Simulation summary

Li4RhSnO6 [C2] by r²SCAN → distance between the nearest rhodium and oxygen atoms 1.96 Å, distance between the nearest lithium and oxygen atoms 2.02 Å, distance between the nearest tin and oxygen atoms 2.06 Å
Ni3Rh3Ga2 [Pmmm] by r²SCAN (remark: metallic, and in good metals electrons carry most of the heat) → ratio of bulk to shear moduli (K/G) 2.90, longitudinal wave velocity 5.44 km/s, transverse sound velocity 2.64 km/s, Debye-averaged speed of sound 2.97 km/s, Debye temperature (ΘD) 380 K, glass limit of κ_lat 1.1 W/m-K